{"formula": "rhombohedral BiPa3S8", "sg": "R-3m, no. 166", "xc": "HSE06", "maximum absolute local magnetic moment on Pa (atomic-sphere integration) [μB]": 0.91}
{"formula": "thiospinel CoRh2S4", "case": "at 600 kelvin", "xc": "r2SCAN", "ω at 50% κ_ph accumulation (100 nm grains) [cm^-1]": 83, "ω at 90% κ_ph accumulation (100 nm grains) [cm^-1]": 136}
{"formula": "monoclinic Cl2I4K2Tc", "sg": "C2/m, no. 12", "xc": "r2SCAN+rVV10 shifted to the HSE06 gap", "theoretical absorption onset relative to the band gap [eV]": 0.29, "photon energy at which the direct absorption coefficient reaches 10 μm⁻¹ [eV]": 2.36, "direct-transition absorption coefficient α(589 nm) [per μm]": 0.39, "maximum theoretical PV efficiency for a 0.5-micrometer-thick absorber (direct absorption only) [%]": 17.2}
{"formula": "cubic IrMnNbRu", "sg": "F-43m, no. 216", "xc": "r2SCAN", "real relative permittivity (n² − k²) at 633 nm": 25, "Im(ε) at 633 nm": 27}
{"formula": "Mn2O(PO4)", "sg": "Pnma", "xc": "r2SCAN+U", "electron effective mass along a [mₑ]": 3.1, "electron effective mass along the b axis [mₑ]": 6.3}
{"formula": "monoclinic CuO6PdTe", "sg": "C2/c, no. 15", "xc": "r2SCAN", "single-crystal elastic constant C44 [GPa]": 25.0, "single-crystal elastic constant C55 [GPa]": 47.1, "single-crystal elastic constant C66 [GPa]": 78.1, "single-crystal elastic constant C15 [GPa]": 48.1, "single-crystal elastic constant C25 [GPa]": -4.8, "single-crystal elastic constant C35 [GPa]": 41.2}
{"formula": "rhombohedral AsSe3Si", "sg": "R-3, no. 148", "xc": "r2SCAN+rVV10", "E above hull [meV per atom]": 66, "cohesive energy of the solid [eV per atom]": 3.48, "crystallographic density D_x [g cm⁻³]": 4.37}
{"formula": "tetragonal AuCu4Pt3", "sg": "I4/mmm, no. 139", "xc": "r2SCAN", "real relative permittivity (n² − k²) at 633 nm": -8.5, "Im(ε) at 633 nm": 16}
{"formula": "cubic Cs2IrLiO6", "sg": "Fm-3m, no. 225", "xc": "r2SCAN", "volume per atom [A^3/atom]": 15.4}
{"formula": "Ca6Bi2AsP", "sg": "P21/c", "case": "C on As's site, in the growth that favours it most", "xc": "r2SCAN+rVV10 with HSE06 band edges", "energy of formation for net charge +1 with the electron chemical potential at the VBM [eV]": 2.49, "energy of formation for net charge 0 with the electron chemical potential at the VBM [eV]": 2.55, "energy of formation for net charge -1 with the electron chemical potential at the VBM [eV]": 3.18}
{"formula": "tetragonal Cu3Mg4Rh", "sg": "P4/mmm, no. 123", "xc": "r2SCAN", "lightness in the CIE L*a*b* color space": 84, "CIELAB a*": -1, "CIELAB b*": 0.00, "CIELAB chroma C*": 1}
{"formula": "tetragonal CrMo4Nb3", "sg": "P4/mmm, no. 123", "xc": "PBEsol", "single-crystal elastic constant C33 [GPa]": 405.3, "single-crystal elastic constant C44 [GPa]": 64.65, "Voigt-Reuss-Hill Poisson ratio ν_VRH": 0.339, "v_L (polycrystal) [km s⁻¹]": 6.106, "isotropic aggregate V_S [km s⁻¹]": 3.017, "Θ_D (elastic) [K]": 403.7}